DFT results

## ErMnO3 in Pnma, element: O, face: (0 0 1)
r2SCAN+U results
surface oxygen vacancy formation energy: 3.02 eV

## YMnW₂O₈ in Pc, element: O
r2SCAN+U results
surface oxygen vacancy formation energy: 4.99 eV